DFT results

anisotropic Eliashberg theory in PBEsol run on 1T-CoTe2 finished: anisotropic Eliashberg T_c = 0.8 K